First-principles data

Q: What does PET-OMAD-S (machine-learned potential) give for Ba<sub>3</sub>SSe<sub>2</sub> (space group Immm)?
A: The minimum optical phonon frequency ω<sub>min</sub> at the Γ point (imaginary modes negative) is 65.58 cm⁻¹, the directionally averaged linear coefficient of thermal expansion (CTE) at 300 K is 14.81 ×10⁻⁶ K⁻¹, the Grüneisen γ(300 K) is 1.497, the C<sub>p</sub> at 300 K is 149.22 J/(mol K) and the absolute entropy at 298.15 K is 269.22 J/(mol K).

Task: estimate the PET-OMAD-S (machine-learned potential) result for BaS (space group P6<sub>3</sub>/mmc).
Answer: minimum optical phonon frequency ω<sub>min</sub> at the Γ point (imaginary modes negative) 78.07 cm⁻¹, directionally averaged linear coefficient of thermal expansion (CTE) at 300 K 18.21 ×10⁻⁶ K⁻¹, linear thermal expansion coefficient perpendicular to the c axis at 300 K 19.13 ×10⁻⁶ K⁻¹, linear thermal expansion coefficient parallel to the c axis at 300 K 16.37 ×10⁻⁶ K⁻¹, Grüneisen γ(300 K) 1.773 and C<sub>p</sub> at 300 K 49.48 J/(mol K)
Experiment gives BaS (Fm-3m) a heat capacity of 11.8 cal/(mol K) (293 K). Experiment gives BaS (cubic, Fm-3m) a linear thermal expansion coefficient of 12 10⁻⁶/K (298 to 1273 K).

Task: estimate the PET-OMAD-S (machine-learned potential) result for CaMg<sub>3</sub>O<sub>4</sub> (space group Cmmm).
Answer: minimum optical phonon frequency ω<sub>min</sub> at the Γ point (imaginary modes negative) 203.5 cm⁻¹, directionally averaged linear coefficient of thermal expansion (CTE) at 300 K 12.49 ×10⁻⁶ K⁻¹, Grüneisen γ(300 K) 1.674, C<sub>p</sub> at 300 K 160.08 J/(mol K) and absolute entropy at 298.15 K 130.24 J/(mol K)

Task: estimate the r2SCAN result for MgBeSe<sub>2</sub> (space group Cm).
Answer: minimum optical phonon frequency ω<sub>min</sub> at the Γ point (imaginary modes negative) 63.85 cm⁻¹, directionally averaged linear coefficient of thermal expansion (CTE) at 300 K 6.708 ×10⁻⁶ K⁻¹, Grüneisen γ(300 K) 0.751, C<sub>p</sub> at 300 K 87.00 J/(mol K) and absolute entropy at 298.15 K 109.64 J/(mol K)

Q: What does PBEsol give for PdAs<sub>2</sub> (space group C2/c)?
A: The minimum optical phonon frequency ω<sub>min</sub> at the Γ point (imaginary modes negative) is 68.91 cm⁻¹, the directionally averaged linear coefficient of thermal expansion (CTE) at 300 K is 4.179 ×10⁻⁶ K⁻¹, the Grüneisen γ(300 K) is 0.430, the C<sub>p</sub> at 300 K is 69.90 J/(mol K) and the absolute entropy at 298.15 K is 99.21 J/(mol K).

Q: What does PBEsol give for SrCa<sub>2</sub>P<sub>2</sub> (space group P-3m1)?
A: The minimum optical phonon frequency ω<sub>min</sub> at the Γ point (imaginary modes negative) is 109.1 cm⁻¹, the relative permittivity ε<sub>r</sub> (electronic contribution, averaged over directions) is 6.935, the directionally averaged linear coefficient of thermal expansion (CTE) at 300 K is 12.74 ×10⁻⁶ K⁻¹, the Grüneisen γ(300 K) is 1.147, the C<sub>p</sub> at 300 K is 118.25 J/(mol K) and the absolute entropy at 298.15 K is 163.00 J/(mol K).

Task: estimate the PBEsol result for LaPdSb (space group F-43m).
Answer: minimum optical phonon frequency ω<sub>min</sub> at the Γ point (imaginary modes negative) 114.5 cm⁻¹, directionally averaged linear coefficient of thermal expansion (CTE) at 300 K 11.79 ×10⁻⁶ K⁻¹, Grüneisen γ(300 K) 1.970, C<sub>p</sub> at 300 K 74.49 J/(mol K), absolute entropy at 298.15 K 127.41 J/(mol K) and Δn (n<sub>e</sub> − n<sub>o</sub>) 0.000

Q: What does PBEsol give for CaMgSi (space group P4/nmm)?
A: The minimum optical phonon frequency ω<sub>min</sub> at the Γ point (imaginary modes negative) is 139.2 cm⁻¹, the directionally averaged linear coefficient of thermal expansion (CTE) at 300 K is 15.20 ×10⁻⁶ K⁻¹, the linear thermal expansion coefficient perpendicular to the c axis at 300 K is 16.32 ×10⁻⁶ K⁻¹, the linear thermal expansion coefficient parallel to the c axis at 300 K is 12.95 ×10⁻⁶ K⁻¹, the Grüneisen γ(300 K) is 1.394 and the C<sub>p</sub> at 300 K is 70.41 J/(mol K).